DFT results

| Crystal | Symmetry | Functional | Distance to the next valence band of its spin [eV] |
|---|---|---|---|
| Cl8CoTl5 | I-4m2 | r²SCAN+U+rVV10 | 0.00 |
| F6K2Mn | Fm-3m | r²SCAN+U | 0.00 |
| layered Li2MnO3 | C2/m | r²SCAN+U | 0.00 |